Computed values

| Compound | Space group | Method | Result |
|---|---|---|---|
| InGa₃As₂Sb₂ | No. 38 | PET-MAD-S 1.6 (machine-learned potential) | unit cell volume 436.0 Å³; number of formula units Z 2 |
| cubic perovskite KUO₃ | - | r²SCAN+U | volume of the unit cell 79.95 Å³; number of atoms in the cell 5; volume per atom 15.99 Å³ |
| Ti₃Ni₂Al | No. 26 | r2SCAN | unit cell volume (12 atoms) 174.0 Å³ |
| IrPS | No. 198 | PET-OMat-S+D3(BJ) (machine-learned potential) | cell volume V (Z = 4) 179.3 Å³; volume per atom 14.94 Å³ |
| ScPd₄Au₃ | No. 139 | r2SCAN | unit-cell volume (16 atoms) 260.2 Å³; volume per atom 16.26 Å³ |
| RbMgAsBr₆ | No. 149 | PBEsol | cell volume V (Z = 1) 310.0 Å³ |
| ScInS₂ | No. 166 | MS-PBEl | volume of the unit cell (hexagonal axes, 12 atoms) 279.3 Å³ |
| Mg3HgO4 | Cm | LDA | unit cell volume 411.4 Å³; number of atoms in the cell 32 |
| WMo | R-3m | PBE | unit cell volume (hexagonal axes, 6 atoms) 98.61 Å³ |
| Zn4Se3Te | Cm | LDA | unit cell volume 370.6 Å³; number of formula units Z 2 |
| MgCdTe₂ | No. 160 | PBE | cell volume V (hexagonal axes) 424.0 Å³; number of formula units Z 3 |
| zircon-type LuVO₄ | No. 141 | r2SCAN | conventional cell volume (24 atoms) 307.9 Å³ |